chalcopyrite CdGeP2 (I-42d); optB86b-vdW; unit cell volume (Z = 4): 361.6 Å³
ordered PbTe₀.₂₅Se₀.₇₅ (No. 221); PET-MAD-S 1.6 (machine-learned potential); conventional cell volume (8 atoms): 248.7 Å³
HfAgZn2 (Fm-3m); r2SCAN; unit cell volume (Z = 4): 260.8 Å³
LaY5Sb6 (C2/m); PBEsol; unit-cell volume: 706.1 Å³; number of atoms in the cell: 24; volume per atom: 29.42 Å³
RbBaP (No. 129); r2SCAN+rVV10; volume of the conventional unit cell: 242.9 Å³; number of formula units Z: 2; volume per atom: 40.48 Å³
Zr₁₀Ni₄Pt₆In₆Sb₃Te (No. 1); r2SCAN; cell volume V (Z = 1): 622.2 Å³; volume per atom: 20.74 Å³
Co₃TlO₄ (No. 87); PBE+U; unit cell volume: 427.5 Å³; number of formula units Z: 4
NaCuCdTe₂ (No. 115); PBEsol; volume of the conventional unit cell: 137.0 Å³; number of atoms in the cell: 5
IrPd3Al4 (P4/mmm); PBEsol; volume of the unit cell: 111.2 Å³; number of atoms in the cell: 8
MnTi₂O₄ (No. 76); r2SCAN+U; volume of the conventional unit cell (28 atoms): 324.8 Å³
RbAgTe (No. 187); LDA; unit cell volume (3 atoms): 95.40 Å³
austenite (iron); PBE (remark: not the ground state); conventional cell volume (4 atoms): 42.13 Å³
TlSrMnBr₅ (No. 15); r2SCAN+U+rVV10; unit cell volume (32 atoms): 1150 Å³
Fe₃Co₅ (No. 156); MEAM (force field); volume of the conventional unit cell: 90.56 Å³; number of atoms in the cell: 8
In5SiS4 (I4/m); HISS (remark: doubtful: this method may have relaxed the cell to another structure than the given one); conventional cell volume (20 atoms): 452.3 Å³
PdPtSeTe (No. 25); SevenNet-0 (machine-learned potential); volume of the conventional unit cell: 97.78 Å³; number of formula units Z: 1
In₂HfO₅ (No. 14); r2SCAN; cell volume (Z = 4): 400.6 Å³
LiGa₆Si (No. 74); r2SCAN+rVV10; unit cell volume (Z = 8): 1340 Å³
ScPtCu (I4mm); PBEsol; unit cell volume (6 atoms): 93.57 Å³; volume per atom: 15.60 Å³
Zn₂Ag₃ (No. 12); PBEsol; unit-cell volume: 155.1 Å³; number of atoms in the cell: 10; volume per atom: 15.51 Å³
TiZnIn2 (P4/mmm); PET-OMAD-S (machine-learned potential); volume of the unit cell: 72.70 Å³; number of formula units Z: 1
VSnS4 (P2/m); PBE+D3(BJ) (remark: not the ground state); cell volume: 116.8 Å³; number of atoms in the cell: 6; volume per atom: 19.46 Å³
chalcopyrite silver gallium selenide; HSE06; unit cell volume: 402.1 Å³; number of atoms in the cell: 16
Li₂AgSn (No. 216); r2SCAN; conventional cell volume: 280.0 Å³; number of atoms in the cell: 16
Cu₂GeSe₂S (No. 44); r2SCAN+rVV10; cell volume: 241.9 Å³; number of formula units Z: 2
Ba₂FePbO₆ (No. 123); r2SCAN; unit cell volume (Z = 1): 141.4 Å³; volume per atom: 14.14 Å³
Ti₃Rh₂Ga₃ (No. 189); r2SCAN; cell volume V (8 atoms): 124.2 Å³
Lu6In2S11O (P1); r2SCAN; unit-cell volume (Z = 1): 457.7 Å³
Mn₂C (No. 60); r2SCAN; unit-cell volume: 125.9 Å³; number of atoms in the cell: 12; volume per atom: 10.49 Å³
AgAlSe₂ (silver aluminum selenide) (No. 115); r2SCAN; cell volume: 98.16 Å³; number of atoms in the cell: 4; volume per atom: 24.54 Å³
AlNSBr₃ (No. 14); r2SCAN+rVV10; volume of the unit cell (Z = 4): 644.9 Å³
Ba4Pd8As4BiSb3 (Amm2); PBEsol (remark: doubtful: it relaxed to a cell whose proportions differ from the given one's by over 8%); unit cell volume: 896.7 Å³; number of atoms in the cell: 40; volume per atom: 22.42 Å³